formula & space group & functional & result \\
\hline
Cs$_{3}$I$_{2}$ & R$\bar{3}$m, rhombohedral & vdW-DF3-opt2 & conventional cell volume (hexagonal axes) 1002 Å³; number of atoms in the cell 15 \\
monoclinic BaBiO$_{3}$ & C2/m, monoclinic & r2SCAN+rVV10 & conventional cell volume 327.8 Å³; number of atoms in the cell 20; volume per atom 16.39 Å³ \\
Ti$_{2}$NCl$_{2}$ & P$\bar{3}$m1, trigonal & rev-vdW-DF2 & conventional cell volume (5 atoms) 75.70 Å³ \\
alpha-V2O5 & Pmmn & r²SCAN & conventional cell volume 178.4 Å³; number of formula units Z 2 \\